PbSnSSe (space group Pmm2, #25) by DFT (LDA) (remark: doubtful) => unit cell volume 100.3 Å³, number of atoms in the cell 4, volume per atom 25.07 Å³
Pb2TiSnO6 (space group Pmm2, #25) by MACE-MPA-0 (machine-learned potential) => unit cell volume (10 atoms) 135.9 Å³, volume per atom 13.59 Å³
TiCo6Al5 (space group Cmmm, #65) by DFT-r2SCAN => unit cell volume (Z = 2) 276.4 Å³, volume per atom 11.52 Å³
NaCu3ZrTe2S2 (space group Cmm2, #35) by DFT-HSE06 => unit cell volume 435.8 Å³, number of formula units Z 2
KMgCl3 (space group Pm-3m) by DFT-HSE06 => volume of the conventional unit cell (5 atoms) 124.0 Å³
SrBi2 (space group C2/m, #12) by r2SCAN+rVV10 => volume of the unit cell (Z = 4) 443.0 Å³
CH2N4 (space group P1, #1) by r2SCAN+D3(BJ) => unit cell volume (7 atoms) 69.93 Å³
TaCr4CN4 (space group P3m1, #156) by MACE-MPA-0 (machine-learned potential) => volume of the unit cell 87.66 Å³, number of formula units Z 1, volume per atom 8.766 Å³
LuYAl2O6 (space group Pmn21) by DFT-PBE => cell volume V 206.8 Å³, number of atoms in the cell 20
ZrWIr6 (space group P-6m2) by DFT-HSE06 => unit cell volume (8 atoms) 117.9 Å³
AcHg6 (space group P4/mmm) by DFT-r2SCAN => unit cell volume 197.7 Å³, number of formula units Z 1, volume per atom 28.24 Å³
fluorite-type AuIn2 by DFT-PBEsol => cell volume (Z = 4) 280.4 Å³
LaFBr2 (space group P6_3/mmc, #194) by rVV10 => unit cell volume (Z = 2) 215.8 Å³, volume per atom 26.97 Å³
MgSnO2 (space group Pm, #6) by PET-MAD-S 1.6+D3(BJ) (machine-learned potential) => volume of the conventional unit cell (Z = 3) 189.5 Å³
Ba6AsPo2I3 (space group C2/m) by r2SCAN+rVV10 => cell volume V 1025 Å³, number of formula units Z 2
CrVSe3 (space group R-3, #148) by DFT-r2SCAN => unit-cell volume (hexagonal axes) 605.1 Å³, number of atoms in the cell 30
HfTiC (space group R3m, #160) by DFT-PBE => cell volume (hexagonal axes) 133.5 Å³, number of formula units Z 3, volume per atom 14.83 Å³
Sc3Al (space group I4/mmm, #139) by OFR2 => unit-cell volume 171.6 Å³, number of formula units Z 2
Ta3Fe8Ga (space group P3m1, #156) by DFT-r2SCAN => unit cell volume 158.4 Å³, number of atoms in the cell 12
Ni2AlSn2 (space group P-3m1, #164) by DFT-PBEsol => volume of the conventional unit cell (5 atoms) 82.40 Å³, volume per atom 16.48 Å³
Kr (space group Fm-3m) by rVV10 => unit cell volume 169.0 Å³, number of atoms in the cell 4
aluminium nitride (space group Fm-3m, #225) by SevenNet-l3i5 (machine-learned potential) => volume of the conventional unit cell 67.10 Å³, number of formula units Z 4, volume per atom 8.387 Å³
Zn2Cd2SeTe3 (space group R3m, #160) by DFT-PBE => volume of the conventional unit cell (hexagonal axes, 24 atoms) 748.6 Å³, volume per atom 31.19 Å³
Ba2PrRuO6 (space group I4/mmm) by MACE-MPA-0 (machine-learned potential) => conventional cell volume (20 atoms) 320.7 Å³